- Zr5Sn3 (P6_3/mcm, no. 193): r2SCAN absorptive part of the interband relative permittivity at 0.5 eV 43, absorptive part of the interband relative permittivity at 0.75 eV 33, absorptive part of the interband relative permittivity at 1 eV 22, absorptive part of the interband relative permittivity at 1.25 eV 23, absorptive part of the interband relative permittivity at 1.5 eV 24, absorptive part of the interband relative permittivity at 2 eV 21
- Nb2CSe (P6_3/mmc, no. 194): r2SCAN absorptive part of the interband relative permittivity at 3 eV 9.5, absorptive part of the interband relative permittivity at 5 eV 12
- Zr4CSb2As (P-3m1): r2SCAN absorptive part of the interband relative permittivity at 0.5 eV 38, absorptive part of the interband relative permittivity at 0.75 eV 29, absorptive part of the interband relative permittivity at 1 eV 29, absorptive part of the interband relative permittivity at 1.25 eV 27, absorptive part of the interband relative permittivity at 1.5 eV 22, absorptive part of the interband relative permittivity at 2 eV 24
- Pd4PtCu7 (P-3m1, no. 164): r2SCAN absorptive part of the interband relative permittivity at 3 eV 9.3, absorptive part of the interband relative permittivity at 5 eV 5.4